Calculated properties

| Compound | Space group | Theory | Result |
|---|---|---|---|
| FeRhIrAl | F-43m, #216 | r2SCAN + spin-orbit coupling | Fe orbital moment for magnetization along the a axis 0.067 μB; Rh orbital moment for magnetization along the a axis 0.015 μB; Ir orbital moment for magnetization along the a axis 0.065 μB |
| VAuGa | P4/nmm | r2SCAN + spin-orbit coupling | m_orb(V) for M ∥ c -0.013 μB; V orbital moment for magnetization along the a axis -0.025 μB |